Ca4Bi2O [I4/mmm] by r2SCAN+rVV10 -> CBM effective mass 0.26 m0
ordered MoTe1.75Se0.25 [Cm] by r²SCAN -> CBM effective mass 0.70 m0